Simulation summary

With r2SCAN+rVV10, we obtain for orthorhombic PbAgLiBr4 (space group #74) an electron mass (along b) of 0.31 m_e, an electron mass (along c) of 0.74 m_e and an electron mass (along a) of 0.88 m_e.

With HISS, we obtain for Cl on the F site (Cl_F) (site 1 of 3) in a sheet of In3SeF7 (1 in 21) (remark: doubtful) an ionization potential of 8.8 eV.

Calculations on orthorhombic CrLaS3 (space group #62) with HISS yield a computed band gap of 1.0 eV.

Calculations on monoclinic Sn2Zn2As3N (space group #5) with r2SCAN+SOC (remark: The undoped crystal's own electrons and holes change the coefficient by 10 μV/K or more up to 10¹⁹ per cm³ at 300 K, up to 10²⁰ at 600 K and up to 10²⁰ at 900 K, and the second set's often at heavier doping and lower temperature too. Those values, of which some even have their sign reversed, hang on the gap, and on giving electrons and holes the same relaxation time. r2SCAN usually makes a gap too narrow. HSE06 gives these bands a gap of 0.27 eV) yield a undoped Seebeck coefficient with scattering by density of states (300 K) of -93 μV/K, a undoped Seebeck coefficient with scattering by density of states (600 K) of -56 μV/K and a undoped Seebeck coefficient with scattering by density of states (900 K) of -39 μV/K.